Simulation summary

When Zr2Ni4ZnAl (space group P-3m1) is calculated with r²SCAN, the 11 component of the elastic stiffness tensor in Voigt notation is 246 GPa, the 12 component of the elastic stiffness tensor in Voigt notation is 126 GPa, the 13 component of the elastic stiffness tensor in Voigt notation is 111 GPa, the 33 component of the elastic stiffness tensor in Voigt notation is 242 GPa, the 44 component of the elastic stiffness tensor in Voigt notation is 56.1 GPa and the 14 component of the elastic stiffness tensor in Voigt notation is 6.5 GPa.
When La2Ba2Se5 (space group Cmce, No. 64) is calculated with r2SCAN+rVV10, the 11 component of the elastic stiffness tensor in Voigt notation is 110 GPa, the 12 component of the elastic stiffness tensor in Voigt notation is 27.6 GPa, the 13 component of the elastic stiffness tensor in Voigt notation is 28.0 GPa, the 22 component of the elastic stiffness tensor in Voigt notation is 85.3 GPa, the 23 component of the elastic stiffness tensor in Voigt notation is 40.4 GPa and the 33 component of the elastic stiffness tensor in Voigt notation is 84.4 GPa.
When Mn2FeInN (space group P4/mmm) is calculated with r²SCAN, the 11 component of the elastic stiffness tensor in Voigt notation is 193 GPa, the 12 component of the elastic stiffness tensor in Voigt notation is 66.1 GPa, the 13 component of the elastic stiffness tensor in Voigt notation is 91.7 GPa, the 33 component of the elastic stiffness tensor in Voigt notation is 208 GPa, the 44 component of the elastic stiffness tensor in Voigt notation is 84.5 GPa and the 66 component of the elastic stiffness tensor in Voigt notation is 72.7 GPa.
When Ti4N3 (space group Cmmm, No. 65) is calculated with r²SCAN, the 11 component of the elastic stiffness tensor in Voigt notation is 369 GPa, the 12 component of the elastic stiffness tensor in Voigt notation is 189 GPa, the 13 component of the elastic stiffness tensor in Voigt notation is 141 GPa, the 22 component of the elastic stiffness tensor in Voigt notation is 425 GPa, the 23 component of the elastic stiffness tensor in Voigt notation is 139 GPa and the 33 component of the elastic stiffness tensor in Voigt notation is 433 GPa.
When SnGaIn2Ba (space group Imm2, No. 44) is calculated with r²SCAN, the 44 component of the elastic stiffness tensor in Voigt notation is 30.6 GPa, the 55 component of the elastic stiffness tensor in Voigt notation is 22.7 GPa and the 66 component of the elastic stiffness tensor in Voigt notation is 17.6 GPa.
When W2Se3S (space group P-6m2) is calculated with r2SCAN+rVV10, the 11 component of the elastic stiffness tensor in Voigt notation is 217 GPa, the 12 component of the elastic stiffness tensor in Voigt notation is 46.1 GPa, the 13 component of the elastic stiffness tensor in Voigt notation is 10.8 GPa, the 33 component of the elastic stiffness tensor in Voigt notation is 48.8 GPa and the 44 component of the elastic stiffness tensor in Voigt notation is 16.1 GPa.
When AlPSe (space group P21/m, No. 11) is calculated with r2SCAN+rVV10, the 44 component of the elastic stiffness tensor in Voigt notation is 25.9 GPa, the 55 component of the elastic stiffness tensor in Voigt notation is 10.6 GPa, the 66 component of the elastic stiffness tensor in Voigt notation is 5.1 GPa, the 15 component of the elastic stiffness tensor in Voigt notation is 0.8 GPa, the 25 component of the elastic stiffness tensor in Voigt notation is -3.4 GPa and the 35 component of the elastic stiffness tensor in Voigt notation is -12.3 GPa.
When La4MgZn5 (space group P4/mmm) is calculated with r²SCAN, the 11 component of the elastic stiffness tensor in Voigt notation is 63.9 GPa, the 12 component of the elastic stiffness tensor in Voigt notation is 39.3 GPa, the 13 component of the elastic stiffness tensor in Voigt notation is 39.7 GPa, the 33 component of the elastic stiffness tensor in Voigt notation is 77.2 GPa, the 44 component of the elastic stiffness tensor in Voigt notation is 23.3 GPa and the 66 component of the elastic stiffness tensor in Voigt notation is 36.9 GPa.